Formula; Symmetry; Case; Functional; Remark; Result
Ca2Fe2Co3C4; Fmmm; -; DFT-r2SCAN; -; "Ca 3d partial density of states at the Fermi level per eV per Ca atom 0.11; Fe 3d partial density of states at the Fermi level per eV per Fe atom 0.30; Co 3d partial density of states at the Fermi level per eV per Co atom 0.18; C 2p partial density of states at the Fermi level per eV per C atom 0.063"
Ca2Rh3Ir; R-3m; -; DFT-r2SCAN; -; "logarithmic volume derivative of the magnetic moment 3.66; K 146 GPa"
Zr2Ni2GaSb; I-42d; holes; r2SCAN with spin–orbit coupling; The undoped crystal's own electrons and holes change the coefficient by 10 μV/K or more up to 10¹⁸ per cm³ at 600 K and up to 10²⁰ at 900 K, and the second set's often at heavier doping and lower temperature too. Those values, of which some even have their sign reversed, hang on the gap, and on giving electrons and holes the same relaxation time. HSE06 gives these bands a gap of 0.71 eV; "Seebeck coefficient (1e+18 cm⁻³ doping, 900 K) -244 uV/K; Seebeck coefficient (1e+19 cm⁻³ doping, 900 K) 0 uV/K; Seebeck coefficient (1e+20 cm⁻³ doping, 900 K) 398 uV/K; Seebeck coefficient (1e+21 cm⁻³ doping, 900 K) 226 uV/K"
La2Pd4AgSn3; P-4m2; -; DFT-r2SCAN; -; "spectral width of the indefinite-permittivity range 0.00 eV; mean imaginary part of the interband dielectric function from 800 to 2500 nm 29"